DFT results

1. Ge2Sn3S4Se6 (space group P3m1): PET-OMat-S+D3(BJ) (machine-learned potential) lowest q = 0 optical phonon frequency ν_opt (minus sign if imaginary) 12.72 1/cm